At the r²SCAN level, Ga1 Ni3 Sc4 (R-3m, rhombohedral) shows a shortest Sc–Ni bond length of 2.66 Å and a shortest Sc–Ga bond length of 2.81 Å.
According to r2SCAN+rVV10, La1 P1 S4 (I41/acd, tetragonal) has a shortest P–S bond length of 2.04 Å and a shortest La–S bond length of 2.94 Å.
According to r2SCAN+U, lithiophilite (lithium manganese phosphate) has a shortest P–O bond length of 1.52 Å, a shortest Li–O bond length of 2.09 Å and a shortest Mn–O bond length of 2.13 Å.
At the r²SCAN level, KLiMgS2 (I-4m2) shows a shortest Li–S bond length of 2.44 Å, a shortest Mg–S bond length of 2.44 Å and a shortest K–S bond length of 3.51 Å.
According to r²SCAN, Hg1 K3 Pb4 (Pmmn, orthorhombic) has a shortest Hg–Pb bond length of 3.03 Å and a shortest K–Hg bond length of 3.39 Å.
At the r²SCAN level, C6 Cs2 Mn1 N6 Na1 (P21/c, monoclinic) shows a shortest C–N bond length of 1.16 Å, a shortest Mn–C bond length of 1.96 Å, a shortest Na–N bond length of 2.45 Å and a shortest Cs–N bond length of 3.27 Å.
At the r²SCAN level, zinc-blende Ge0.5Si0.5 (F-43m, cubic) shows a shortest Ge–Si bond length of 2.40 Å.
At the r²SCAN level, Ca2 P3 Pt7 Sc1 (I-4m2, tetragonal) shows a shortest Pt–P bond length of 2.29 Å, a first-neighbor distance r(Pt–Pt) of 2.83 Å, a shortest Sc–Pt bond length of 2.83 Å and a shortest Ca–P bond length of 3.02 Å.
At the r²SCAN level, In1 Pd5 Sr12 (Immm, orthorhombic) shows a first-neighbor distance r(Pd–Pd) of 2.80 Å, a shortest Sr–Pd bond length of 3.03 Å and a shortest Sr–In bond length of 3.67 Å.
According to r2SCAN+rVV10, SrLaAgS3 (Pnma) has a shortest Ag–S bond length of 2.55 Å, a shortest La–S bond length of 2.87 Å and a shortest Sr–S bond length of 3.02 Å.
According to r²SCAN, RbKReF6 (P-31c) has a shortest Re–F bond length of 1.96 Å, a shortest K–F bond length of 2.69 Å and a shortest Rb–F bond length of 2.81 Å.
According to r2SCAN+U, Mg1 O24 V12 Zn6 (P1, triclinic) has a shortest Zn–O bond length of 1.85 Å, a shortest Mg–O bond length of 1.86 Å and a shortest V–O bond length of 1.97 Å.